First-principles data

1. crystalline HfTaC2/amorphous HfSiO4 interface, with 4.5 O/nm² at the interface: r²SCAN (remark: a learned potential made the glass) work function of the parted electrode 4.667 eV
2. Zn3Hf/amorphous HfO2 interface: r²SCAN (remark: a learned potential made the glass) work function of the parted electrode 3.857 eV, unrelaxed work of separation 1.768 J/m²
3. largely disordered Zn3Al on amorphous HfO2 with 4.5 O/nm² between them: r²SCAN (remark: a learned potential made the glass) work function of the parted electrode 5.021 eV
4. PbTa on amorphous ZrO2: r²SCAN (remark: a learned potential made the glass) work function of the parted electrode 4.08 eV, unrelaxed work of separation 0.416 J/m²
5. crystalline Ta3Ir on amorphous HfSiO4 with 4.5 O/nm² between them: r²SCAN (remark: a learned potential made the glass) work function of the parted electrode 4.739 eV, unrelaxed work of separation 1.933 J/m²